Simulation summary

vanadium dioxide in Fmm2, no. 42 / HSE06+D3(BJ) / unit cell volume (Z = 4): 120.8 Å³
Pt$_2$CuIn in P4/mmm, no. 123 / PET-OMat-S (machine-learned potential) / unit cell volume (4 atoms): 63.33 Å³
CoTl$_8$O in C2/m, no. 12 / r2SCAN meta-GGA / unit-cell volume (Z = 4): 1034 Å³
NaSn2Bi2 in R-3m / r2SCAN+rVV10 / unit cell volume (hexagonal axes, 15 atoms): 475.2 Å³ / volume per atom: 31.68 Å³
KNa$_2$Au$_3$AsP in P1, no. 1 / PET-OMat-S (machine-learned potential) / unit cell volume (Z = 3): 588.9 Å³
Hg$_3$BeSeTe$_3$ in Pmm2, no. 25 / DFT (PBEsol) / cell volume V (Z = 1): 236.5 Å³
Sc$_5$Ru$_4$In in P4/mmm, no. 123 / HSE06 hybrid DFT / unit cell volume: 174.9 Å³ / number of formula units Z: 1
ZrSn$_3$O$_6$ in P4/mmm, no. 123 / DFT-LDA / conventional cell volume: 135.2 Å³ / number of formula units Z: 1